DFT results

lithium zinc fluoride (LiZn2F5) (C2/c) by r2SCAN meta-GGA -> net magnetic moment 0.00 μB per formula unit
ThNi5 (P6/mmm) by r2SCAN meta-GGA -> magnetic moment 1.37 μB/formula unit
yttrium titanium nitride (YTiN2) (P3) by r2SCAN meta-GGA -> magnetic moment 0.00 μB per formula unit
silver orthophosphate (Cm) by DFT-LDA -> net moment 0.00 μB/formula unit